Crystal & Symmetry & Method & Bulk modulus [GPa] \\
\hline
IrMg$_{4}$RhSn$_{2}$ & P$\bar{6}$m2 & r2SCAN & 96 \\
CScTeY & P6$_{3}$mc & PET-MAD-S 1.6 (machine-learned potential) & 89 \\
Ga$_{3}$Y$_{4}$Zn & P4/mmm & PBEsol & 72 \\
Ni$_{3}$Zn$_{9}$Zr & C2/m & r2SCAN & 129 \\